Computed values

La2AgAu4Ge3 in P-4m2 by DFT (r2SCAN) => DOS at the Fermi level 0.48 per eV per atom
Sc2Pd9Pt in P4/mmm by DFT (r2SCAN) => DOS at the Fermi level 0.68 per eV per atom
Y2Zr in I4/mmm by DFT (r2SCAN) => DOS at the Fermi level 1.01 per eV per atom
Sc6Mg3O in R-3m by DFT (r2SCAN) => DOS at the Fermi level 0.85 per eV per atom
NbW2Mo3 in Cmmm by DFT (r2SCAN) => DOS at the Fermi level 0.43 per eV per atom
Ba2AuGa7 in P-4m2 by DFT (r2SCAN) => DOS at the Fermi level 0.35 per eV per atom
Ti2Se3 in P2_1/m by DFT (r2SCAN) => DOS at the Fermi level 0.40 per eV per atom
Mg2NbRh3 in P4/mmm by DFT (r2SCAN) => DOS at the Fermi level 0.33 per eV per atom